La1 Pd8 [I4/mmm]
functional: DFT (r2SCAN)
CIELAB lightness: 79
redness (a*): 0.00
yellowness (b*): 10
C* value in CIELAB color space: 10

Ba2(BO3)I [P-3m1]
functional: DFT (r2SCAN)
average Ba Bader charge: 1.58 e
average B Bader charge: 2.39 e
average O Bader charge: -1.59 e
average I Bader charge: -0.77 e

In1 Pd3 [Pm-3m]
functional: DFT (r2SCAN)
zz component of the In electric-field-gradient tensor in its principal axis system: 0.00 ×10²¹ V/m²

Ag1 Ba1 Ge2 [Cmcm]
functional: DFT (r2SCAN)
g(E_F): 0.37 per eV per atom

Cu1 Pd1 Sn1 Zn1 [I-4m2]
functional: DFT (r2SCAN)
wavenumber of the lowest-lying optical phonon at the Brillouin zone centre (negative if imaginary): 97.69 1/cm
ρ_ph(300 K) in the ab plane: 10.14 μΩ·cm
phonon resistivity ρ_ph parallel to c at T = 300 K: 19.66 μΩ·cm
electron-phonon coupling strength λ: 0.332
conduction-electron mean free path at 300 K: 12.28 nm

In3Ga4 [I4/mmm]
functional: DFT (r2SCAN)
CIELAB lightness: 97
redness (a*): 0.00
yellowness (b*): 0.00
C* value in CIELAB color space: 0.00

Ge2 S6 Si1 [Ibam]
functional: DFT (r2SCAN)
electron effective mass along the c axis: 0.46 mₑ
effective mass of electrons along the crystallographic a axis: 0.69 mₑ
electron m* (∥ b): 3.6 mₑ

InAl4As2P3 [R3m]
functional: DFT (r2SCAN)
wavenumber of the lowest-lying optical phonon at the Brillouin zone centre (negative if imaginary): 50.59 1/cm

Ti3SnN2 [P63/mmc]
functional: DFT (r2SCAN)
enthalpy of formation: -1.41 eV atom⁻¹

Br4 In1 Np1 [C2/c]
functional: r2SCAN+rVV10
effective density of states at the valence band edge at 300 K: 3.9e+20 cm^-3
spacing between the uppermost valence band and the next one of like spin: 0.00 eV
separation of the valence-band edges of the two spin channels: 0.67 eV

C12H12N2S2 [P21]
functional: r2SCAN+rVV10
valence-band separation E_v1 − E_v2: 0.10 eV

Ga1 In1 O4 Zn1 [R3m], Au at the Zn position
functional: DD-RSH-CAM
remark: further charges may be stable
(+/2+) double donor level above the valence band: 1.44 eV
(+/2+) double donor level below the conduction band: 3.03 eV
(0/+) donor level above the valence band: 2.68 eV
(0/+) donor level below the conduction band: 1.79 eV
(-/0) acceptor level above the valence band: 3.46 eV
(-/0) acceptor level below the conduction band: 1.01 eV